{"compound": "Zn(H2PO2)2·H2O", "space_group": "P21/c, #14", "method": "r2SCAN meta-GGA", "bulk/shear modulus ratio": 2.82, "longitudinal sound velocity vL [km s⁻¹]": 4.59, "vt [km s⁻¹]": 2.25, "average sound speed v_avg [km s⁻¹]": 2.53, "Debye temperature θD [K]": 346, "minimum lattice contribution to the thermal conductivity [W/(m K)]": 1.1}
{"compound": "trifluorophenylboronic acid (C6H4BF3O2)", "space_group": "P-1, #2", "method": "r²SCAN+rVV10", "bulk/shear modulus ratio": 1.87, "longitudinal sound velocity vL [km s⁻¹]": 3.66, "vt [km s⁻¹]": 2.05, "average sound speed v_avg [km s⁻¹]": 2.28, "Debye temperature θD [K]": 315, "minimum lattice contribution to the thermal conductivity [W/(m K)]": 0.93}
{"compound": "LaAuOS", "space_group": "Cmme", "method": "r2SCAN meta-GGA", "bulk/shear modulus ratio": 2.45, "longitudinal sound velocity vL [km s⁻¹]": 3.95, "vt [km s⁻¹]": 2.03, "average sound speed v_avg [km s⁻¹]": 2.28, "Debye temperature θD [K]": 252, "minimum lattice contribution to the thermal conductivity [W/(m K)]": 0.61}
{"compound": "VMoC", "space_group": "P3m1, #156", "method": "r2SCAN meta-GGA", "remark": "metallic, and in good metals electrons carry most of the heat", "bulk/shear modulus ratio": 1.70, "longitudinal sound velocity vL [km s⁻¹]": 7.83, "vt [km s⁻¹]": 4.50, "average sound speed v_avg [km s⁻¹]": 4.99, "Debye temperature θD [K]": 656, "minimum lattice contribution to the thermal conductivity [W/(m K)]": 1.8}
{"compound": "LaCuSiN", "space_group": "P4/nmm, #129", "method": "r2SCAN meta-GGA", "remark": "metallic, and in good metals electrons carry most of the heat", "bulk/shear modulus ratio": 1.75, "longitudinal sound velocity vL [km s⁻¹]": 5.98, "vt [km s⁻¹]": 3.40, "average sound speed v_avg [km s⁻¹]": 3.78, "Debye temperature θD [K]": 449, "minimum lattice contribution to the thermal conductivity [W/(m K)]": 1.1}
{"compound": "NaC2O3N2H3", "space_group": "P21/m, #11", "method": "r2SCAN meta-GGA", "bulk/shear modulus ratio": 2.04, "longitudinal sound velocity vL [km s⁻¹]": 5.28, "vt [km s⁻¹]": 2.88, "average sound speed v_avg [km s⁻¹]": 3.21, "Debye temperature θD [K]": 444, "minimum lattice contribution to the thermal conductivity [W/(m K)]": 1.3}
{"compound": "Cd2P3Cl", "space_group": "C2/c, #15", "method": "r2SCAN meta-GGA", "bulk/shear modulus ratio": 1.94, "longitudinal sound velocity vL [km s⁻¹]": 4.38, "vt [km s⁻¹]": 2.42, "average sound speed v_avg [km s⁻¹]": 2.70, "Debye temperature θD [K]": 284, "minimum lattice contribution to the thermal conductivity [W/(m K)]": 0.64}
{"compound": "Sr2Pd4CuAs3", "space_group": "P-4m2, #115", "method": "r2SCAN meta-GGA", "remark": "metallic, and in good metals electrons carry most of the heat", "bulk/shear modulus ratio": 3.33, "longitudinal sound velocity vL [km s⁻¹]": 4.23, "vt [km s⁻¹]": 1.96, "average sound speed v_avg [km s⁻¹]": 2.21, "Debye temperature θD [K]": 245, "minimum lattice contribution to the thermal conductivity [W/(m K)]": 0.63}
{"compound": "SrY2Ag2Al7", "space_group": "R-3m, #166", "method": "r2SCAN meta-GGA", "remark": "metallic, and in good metals electrons carry most of the heat", "bulk/shear modulus ratio": 1.41, "longitudinal sound velocity vL [km s⁻¹]": 5.87, "vt [km s⁻¹]": 3.54, "average sound speed v_avg [km s⁻¹]": 3.91, "Debye temperature θD [K]": 429, "minimum lattice contribution to the thermal conductivity [W/(m K)]": 0.97}
{"compound": "Ca3Rh2Si4", "space_group": "C2/m, #12", "method": "r2SCAN meta-GGA", "remark": "metallic, and in good metals electrons carry most of the heat", "bulk/shear modulus ratio": 1.82, "longitudinal sound velocity vL [km s⁻¹]": 5.75, "vt [km s⁻¹]": 3.24, "average sound speed v_avg [km s⁻¹]": 3.60, "Debye temperature θD [K]": 398, "minimum lattice contribution to the thermal conductivity [W/(m K)]": 0.94}
{"compound": "AlB2-type uranium disilicide", "method": "r2SCAN meta-GGA", "remark": "metallic, and in good metals electrons carry most of the heat", "bulk/shear modulus ratio": 1.65, "longitudinal sound velocity vL [km s⁻¹]": 4.62, "vt [km s⁻¹]": 2.67, "average sound speed v_avg [km s⁻¹]": 2.97, "Debye temperature θD [K]": 334, "minimum lattice contribution to the thermal conductivity [W/(m K)]": 0.79}
{"compound": "Nb6Mo5Fe", "space_group": "Immm", "method": "r2SCAN meta-GGA", "remark": "metallic, and in good metals electrons carry most of the heat", "bulk/shear modulus ratio": 2.74, "longitudinal sound velocity vL [km s⁻¹]": 5.81, "vt [km s⁻¹]": 2.88, "average sound speed v_avg [km s⁻¹]": 3.23, "Debye temperature θD [K]": 379, "minimum lattice contribution to the thermal conductivity [W/(m K)]": 1.0}
{"compound": "NaYbSe2", "space_group": "R-3m, #166", "method": "r2SCAN meta-GGA", "bulk/shear modulus ratio": 1.68, "longitudinal sound velocity vL [km s⁻¹]": 3.50, "vt [km s⁻¹]": 2.02, "average sound speed v_avg [km s⁻¹]": 2.24, "Debye temperature θD [K]": 228, "minimum lattice contribution to the thermal conductivity [W/(m K)]": 0.49}
{"compound": "C4H10DyN3O12", "space_group": "P-1", "method": "r²SCAN+rVV10", "bulk/shear modulus ratio": 2.45, "longitudinal sound velocity vL [km s⁻¹]": 3.80, "vt [km s⁻¹]": 1.95, "average sound speed v_avg [km s⁻¹]": 2.19, "Debye temperature θD [K]": 309, "minimum lattice contribution to the thermal conductivity [W/(m K)]": 0.96}
{"compound": "Fe3W(PO4)6", "space_group": "R3", "method": "r²SCAN+U", "remark": "metallic, and in good metals electrons carry most of the heat", "bulk/shear modulus ratio": 1.17, "longitudinal sound velocity vL [km s⁻¹]": 5.24, "vt [km s⁻¹]": 3.31, "average sound speed v_avg [km s⁻¹]": 3.64, "Debye temperature θD [K]": 457, "minimum lattice contribution to the thermal conductivity [W/(m K)]": 1.2}
{"compound": "Rh4AuIn5", "space_group": "P4/mmm, #123", "method": "r2SCAN meta-GGA", "remark": "metallic, and in good metals electrons carry most of the heat", "bulk/shear modulus ratio": 4.24, "longitudinal sound velocity vL [km s⁻¹]": 4.14, "vt [km s⁻¹]": 1.76, "average sound speed v_avg [km s⁻¹]": 1.98, "Debye temperature θD [K]": 229, "minimum lattice contribution to the thermal conductivity [W/(m K)]": 0.64}
{"compound": "PtAg2Zn5", "space_group": "I4/mmm, #139", "method": "r2SCAN meta-GGA", "remark": "metallic, and in good metals electrons carry most of the heat", "bulk/shear modulus ratio": 3.58, "longitudinal sound velocity vL [km s⁻¹]": 4.06, "vt [km s⁻¹]": 1.83, "average sound speed v_avg [km s⁻¹]": 2.06, "Debye temperature θD [K]": 251, "minimum lattice contribution to the thermal conductivity [W/(m K)]": 0.71}
{"compound": "MgPd6In8", "space_group": "R-3", "method": "r2SCAN meta-GGA", "remark": "metallic, and in good metals electrons carry most of the heat", "bulk/shear modulus ratio": 2.37, "longitudinal sound velocity vL [km s⁻¹]": 4.26, "vt [km s⁻¹]": 2.21, "average sound speed v_avg [km s⁻¹]": 2.48, "Debye temperature θD [K]": 273, "minimum lattice contribution to the thermal conductivity [W/(m K)]": 0.66}
{"compound": "Sr2Zn2As3", "space_group": "C2/m, #12", "method": "r2SCAN meta-GGA", "bulk/shear modulus ratio": 1.49, "longitudinal sound velocity vL [km s⁻¹]": 4.45, "vt [km s⁻¹]": 2.65, "average sound speed v_avg [km s⁻¹]": 2.93, "Debye temperature θD [K]": 303, "minimum lattice contribution to the thermal conductivity [W/(m K)]": 0.65}
{"compound": "ErCo4B4", "space_group": "P42/nmc, #137", "method": "r2SCAN meta-GGA", "remark": "metallic, and in good metals electrons carry most of the heat", "bulk/shear modulus ratio": 2.03, "longitudinal sound velocity vL [km s⁻¹]": 6.77, "vt [km s⁻¹]": 3.69, "average sound speed v_avg [km s⁻¹]": 4.11, "Debye temperature θD [K]": 579, "minimum lattice contribution to the thermal conductivity [W/(m K)]": 1.8}
{"compound": "Ca2MgZn", "space_group": "P4/mmm", "method": "r2SCAN meta-GGA", "remark": "metallic, and in good metals electrons carry most of the heat", "bulk/shear modulus ratio": 1.62, "longitudinal sound velocity vL [km s⁻¹]": 4.65, "vt [km s⁻¹]": 2.71, "average sound speed v_avg [km s⁻¹]": 3.00, "Debye temperature θD [K]": 296, "minimum lattice contribution to the thermal conductivity [W/(m K)]": 0.61}
{"compound": "Sr2RhIrN2", "space_group": "Pmmm, #47", "method": "r2SCAN meta-GGA", "remark": "metallic, and in good metals electrons carry most of the heat", "bulk/shear modulus ratio": 2.10, "longitudinal sound velocity vL [km s⁻¹]": 4.98, "vt [km s⁻¹]": 2.69, "average sound speed v_avg [km s⁻¹]": 3.00, "Debye temperature θD [K]": 338, "minimum lattice contribution to the thermal conductivity [W/(m K)]": 0.82}
{"compound": "Sr2CoInO5", "space_group": "Cmc21, #36", "method": "r²SCAN+U", "bulk/shear modulus ratio": 1.68, "longitudinal sound velocity vL [km s⁻¹]": 5.25, "vt [km s⁻¹]": 3.02, "average sound speed v_avg [km s⁻¹]": 3.36, "Debye temperature θD [K]": 419, "minimum lattice contribution to the thermal conductivity [W/(m K)]": 1.1}
{"compound": "La2Fe2In", "space_group": "Immm, #71", "method": "r2SCAN meta-GGA", "remark": "metallic, and in good metals electrons carry most of the heat", "bulk/shear modulus ratio": 2.20, "longitudinal sound velocity vL [km s⁻¹]": 3.63, "vt [km s⁻¹]": 1.93, "average sound speed v_avg [km s⁻¹]": 2.16, "Debye temperature θD [K]": 222, "minimum lattice contribution to the thermal conductivity [W/(m K)]": 0.50}
{"compound": "Li2GeO3", "space_group": "Cmc21", "method": "r2SCAN meta-GGA", "bulk/shear modulus ratio": 1.69, "longitudinal sound velocity vL [km s⁻¹]": 6.20, "vt [km s⁻¹]": 3.57, "average sound speed v_avg [km s⁻¹]": 3.96, "Debye temperature θD [K]": 538, "minimum lattice contribution to the thermal conductivity [W/(m K)]": 1.5}
{"compound": "AuF2", "space_group": "Immm", "method": "r²SCAN+rVV10", "bulk/shear modulus ratio": 2.99, "longitudinal sound velocity vL [km s⁻¹]": 2.68, "vt [km s⁻¹]": 1.29, "average sound speed v_avg [km s⁻¹]": 1.45, "Debye temperature θD [K]": 173, "minimum lattice contribution to the thermal conductivity [W/(m K)]": 0.47}
{"compound": "Rh6Zn2B", "space_group": "Fm-3m, #225", "method": "r2SCAN meta-GGA", "remark": "metallic, and in good metals electrons carry most of the heat", "bulk/shear modulus ratio": 2.97, "longitudinal sound velocity vL [km s⁻¹]": 5.53, "vt [km s⁻¹]": 2.67, "average sound speed v_avg [km s⁻¹]": 3.00, "Debye temperature θD [K]": 377, "minimum lattice contribution to the thermal conductivity [W/(m K)]": 1.1}
{"compound": "MgSc2NbN4", "space_group": "P2/m, #10", "method": "r2SCAN meta-GGA", "remark": "metallic, and in good metals electrons carry most of the heat", "bulk/shear modulus ratio": 1.31, "longitudinal sound velocity vL [km s⁻¹]": 9.51, "vt [km s⁻¹]": 5.85, "average sound speed v_avg [km s⁻¹]": 6.46, "Debye temperature θD [K]": 869, "minimum lattice contribution to the thermal conductivity [W/(m K)]": 2.4}
{"compound": "cobaltoblödite (Na2Co(SO4)2·4H2O)", "method": "r²SCAN+U", "bulk/shear modulus ratio": 1.78, "longitudinal sound velocity vL [km s⁻¹]": 5.20, "vt [km s⁻¹]": 2.94, "average sound speed v_avg [km s⁻¹]": 3.27, "Debye temperature θD [K]": 455, "minimum lattice contribution to the thermal conductivity [W/(m K)]": 1.3}
{"compound": "Hf(AsO4)F", "space_group": "C2/m, #12", "method": "r2SCAN meta-GGA", "bulk/shear modulus ratio": 2.21, "longitudinal sound velocity vL [km s⁻¹]": 5.76, "vt [km s⁻¹]": 3.06, "average sound speed v_avg [km s⁻¹]": 3.42, "Debye temperature θD [K]": 435, "minimum lattice contribution to the thermal conductivity [W/(m K)]": 1.2}
{"compound": "Sr2Ag5Zn4", "space_group": "Fmmm, #69", "method": "r2SCAN meta-GGA", "remark": "metallic, and in good metals electrons carry most of the heat", "bulk/shear modulus ratio": 2.79, "longitudinal sound velocity vL [km s⁻¹]": 3.60, "vt [km s⁻¹]": 1.77, "average sound speed v_avg [km s⁻¹]": 1.99, "Debye temperature θD [K]": 214, "minimum lattice contribution to the thermal conductivity [W/(m K)]": 0.52}
{"compound": "Nb4FeSi3", "space_group": "I4/mcm, #140", "method": "r2SCAN meta-GGA", "remark": "metallic, and in good metals electrons carry most of the heat", "bulk/shear modulus ratio": 1.92, "longitudinal sound velocity vL [km s⁻¹]": 6.87, "vt [km s⁻¹]": 3.81, "average sound speed v_avg [km s⁻¹]": 4.25, "Debye temperature θD [K]": 512, "minimum lattice contribution to the thermal conductivity [W/(m K)]": 1.3}